At the r2SCAN level, Li3BaHoO4 (#12) (remark: 4f moments left out) shows a net moment of 0.00 μB/formula unit.
At the PBE level, KY2AsTe2 (P-3m1) shows a net moment of 0.00 μB/formula unit.
At the r2SCAN level, YCoC2 (#38) shows a net moment of 0.00 μB/formula unit.
According to r²SCAN+rVV10, Cd3Sb2Se6 (#217) has a net moment of 0.00 μB/formula unit.
At the PBE level, GdPt2BeSi (#107) shows a net moment of 0.00 μB/formula unit.
According to PBEsol, MnFe2Pt3Ni6 (#25) (remark: another spin order may be lower) has a net moment of 14.30 μB/formula unit.
According to HSEsol, CdGeN2 (#122) has a net moment of 0.00 μB/formula unit.
According to r²SCAN+rVV10, antifluorite K2Se has a net moment of 0.00 μB/formula unit.